Formula & Symmetry & Theory & Result \\
\hline
PbSnCu₄S₆ & Cm, No. 8 & DFT-PBEsol & unit cell volume (24 atoms) 481.3 Å³ \\
CuZnBi & F-43m & DFT-HSE06 & unit cell volume 246.3 Å³; number of formula units Z 4 \\
Cu2Sb-type dimanganese antimonide & - & PBE+U & unit cell volume (Z = 2) 132.8 Å³; volume per atom 22.13 Å³ \\
AgPd3AuSn & P1 & PET-OMat-S (machine-learned potential) & unit cell volume (6 atoms) 102.1 Å³; volume per atom 17.02 Å³ \\
B1 barium selenide & - & PET-OMAD-S (machine-learned potential) & unit cell volume 282.5 Å³; number of formula units Z 4 \\
Pb₄Ge₃Sn & Cmm2, No. 35 & DFT-r2SCAN & unit cell volume 535.5 Å³; number of atoms in the cell 16 \\
InGaTe2 & P63mc & PET-OMat-S+D3(BJ) (machine-learned potential) & unit cell volume 260.2 Å³; number of formula units Z 2 \\
ZnMnCdMg₃O₆ & Cm, No. 8 & DFT-PBEsol & unit cell volume (Z = 2) 305.0 Å³ \\
Nb4AlGeC2 & P-6m2 & r2SCAN+D3(BJ)-ATM & unit cell volume 114.6 Å³; number of formula units Z 1 \\
InTlRbCsTe₂ & Pm, No. 6 & GAM & unit cell volume (12 atoms) 592.9 Å³; volume per atom 49.41 Å³ \\
Zn₂KRbF₆ & P4/mmm, No. 123 & DFT-PBEsol & unit cell volume 135.7 Å³; number of formula units Z 1 \\
Al₃Fe₅O₁₂ & Pc, No. 7 & DFT-r2SCAN & unit cell volume 400.4 Å³; number of formula units Z 2; volume per atom 10.01 Å³ \\
AgTi₂ & I4/mmm, No. 139 & EAM (force field) & unit cell volume 107.4 Å³; number of formula units Z 2 \\
filled skutterudite Fe₄LaP₁₂ & - & DFT-r2SCAN & unit cell volume (34 atoms) 475.3 Å³ \\
C₅H₁₀F₆N₂O₄S₂ & P2₁/c, No. 14 & SevenNet-0+D3(BJ) (machine-learned potential) & unit cell volume (Z = 4) 1210 Å³; volume per atom 10.43 Å³ \\
ThCr2Si2-type LuIr2Si2 & I4/mmm & DFT-PBEsol & unit cell volume 158.6 Å³; number of atoms in the cell 10 \\
Pb₃Se₂Te & C2/c, No. 15 & DFT-r2SCAN & unit cell volume 750.1 Å³; number of atoms in the cell 24 \\
In3AlPN3 & P3m1 & DFT-PBEsol & unit cell volume 131.9 Å³; number of formula units Z 1 \\
Ag₂IrMg₃ & Cmmm, No. 65 & DFT-r2SCAN & unit cell volume (24 atoms) 402.7 Å³ \\
Zr₂Si₃CGe₄ & R3m, No. 160 & DFT-PBE & unit cell volume (hexagonal axes, Z = 3) 550.5 Å³; volume per atom 18.35 Å³ \\
Ga₂NAs & P4̄m2, No. 115 & DFT-PBEsol & unit cell volume 65.63 Å³; number of formula units Z 1 \\
WZrSe₄ & P312, No. 149 & r2SCAN+rVV10 & unit cell volume 1732 Å³; number of atoms in the cell 72 \\
AlSi₄As & P3m1, No. 156 & r2SCAN+rVV10 & unit cell volume 126.2 Å³; number of atoms in the cell 6; volume per atom 21.04 Å³ \\
bcc antimony & - & DFT-PBEsol & unit cell volume (2 atoms) 51.84 Å³; volume per atom 25.92 Å³ \\
MoW₂ & I4/mmm, No. 139 & PBE+SOC & unit cell volume 95.45 Å³; number of formula units Z 2; volume per atom 15.91 Å³ \\
NbRbI₄Cl₂ & P1̄, No. 2 & DFT-PBEsol & unit cell volume 279.2 Å³; number of atoms in the cell 8; volume per atom 34.91 Å³ \\
CoFe₄B₃ & I4/mcm, No. 140 & DFT-r2SCAN & unit cell volume (Z = 4) 284.5 Å³ \\
Ni₂Li₂TeO₆ & Cm, No. 8 & r2SCAN+U & unit cell volume (22 atoms) 242.4 Å³ \\
lead hafnate & R3c, No. 161 & DFT-r2SCAN & unit cell volume (hexagonal axes, Z = 6) 427.5 Å³ \\
ZnCdS₂ & R3m, No. 160 & MS1 & unit cell volume (hexagonal axes) 545.4 Å³; number of formula units Z 6 \\
CaCAs₂ & R3̄m, No. 166 & DFT (LDA) & unit cell volume (hexagonal axes) 337.5 Å³; number of formula units Z 3 \\
magnesium silicon nitride & R3̄m, No. 166 & PET-OMat-S (machine-learned potential) & unit cell volume (hexagonal axes, 12 atoms) 103.1 Å³; volume per atom 8.595 Å³ \\